Calculated properties

| compound | symmetry | case | theory | calculated band gap [eV] |
|---|---|---|---|---|
| tetragonal Tl2CuCl2Br2 | I4/mmm | (110)-plane biaxial strain: -1% | PBEsol+DMFT | 0.0 |
| BaCa5ZrO8 | Immm | on the lattice of BaSr5ZrO8 | r2SCAN0 | 5.7 |